formula	symmetry	theory	remark	result
Sn4S5SeTe2	Cm, #8	GGA-PBEsol	-	unit cell volume (24 atoms) 617.3 Å³; volume per atom 25.72 Å³
BaPbO3	Imma	GGA-PBE	-	unit-cell volume 328.5 Å³; number of formula units Z 4
KNaVNbO6	Pmmm, #47	GGA-PBE	-	volume of the conventional unit cell (10 atoms) 118.8 Å³
RhCo2Ir6	Immm, #71	GGA-PBEsol	-	volume of the unit cell (18 atoms) 237.4 Å³
Mn2Ni4SnSb	R-3m, #166	r²SCAN	-	volume of the conventional unit cell (hexagonal axes) 327.8 Å³; number of formula units Z 3
HfSnSe4	P-3m1, #164	PBE+D3(BJ)	-	unit-cell volume 150.1 Å³; number of atoms in the cell 6; volume per atom 25.02 Å³
AgZnVSO3	P1, #1	r²SCAN	-	unit cell volume 118.1 Å³; number of atoms in the cell 7
MgZn3O4	I4/mmm, #139	MACE-MPA-0 (machine-learned potential)	-	volume of the unit cell 161.0 Å³; number of formula units Z 2
LaTh2	P-3m1, #164	r2SCAN+rVV10	-	unit-cell volume (3 atoms) 96.66 Å³
Mn17S18	R-3m, #166	r²SCAN	-	unit cell volume (hexagonal axes) 1803 Å³; number of atoms in the cell 105
FrCs3Pt2H4	Amm2, #38	PET-MAD-S 1.6 (machine-learned potential)	-	volume of the conventional unit cell (Z = 2) 540.4 Å³
Ag4Hg2Sn2SOTe6	Cm, #8	r²SCAN	-	unit cell volume 977.8 Å³; number of formula units Z 2; volume per atom 30.56 Å³
Zr2CoNi3Ge3	Amm2, #38	GGA-PBEsol	-	volume of the unit cell 250.6 Å³; number of atoms in the cell 18
TiAu3Zn2	P4/mmm, #123	r²SCAN	-	unit cell volume 96.59 Å³; number of formula units Z 1
Nb2NiIr	P4/mmm, #123	r²SCAN	-	unit cell volume 59.84 Å³; number of formula units Z 1
LaZnGa	C2/m, #12	r²SCAN	-	unit cell volume (12 atoms) 270.1 Å³; volume per atom 22.51 Å³
TaTiMn4	F-43m	r²SCAN	doubtful	unit cell volume (Z = 4) 318.8 Å³
SrTaPt	P4/nmm	LAK	-	unit-cell volume 158.5 Å³; number of formula units Z 2
Sc4Fe2AlSi3	Cm, #8	r²SCAN	-	unit cell volume (Z = 2) 339.4 Å³
ZrSn3S8	R-3m, #166	PET-OMat-S (machine-learned potential)	-	volume of the unit cell (hexagonal axes) 876.5 Å³; number of formula units Z 3; volume per atom 24.35 Å³
SrAg2Se2	P-3m1, #164	r2SCAN+rVV10	-	cell volume 122.0 Å³; number of atoms in the cell 5; volume per atom 24.40 Å³
Fe9AlZn2	P-3m1, #164	r²SCAN	-	unit cell volume 144.9 Å³; number of atoms in the cell 12
Hf3Pt2	P-3m1, #164	rSCAN	-	unit-cell volume (Z = 1) 104.4 Å³
Pd5Ni7	Cmmm, #65	HSE	doubtful: the cell isn't fully relaxed	cell volume (Z = 2) 318.9 Å³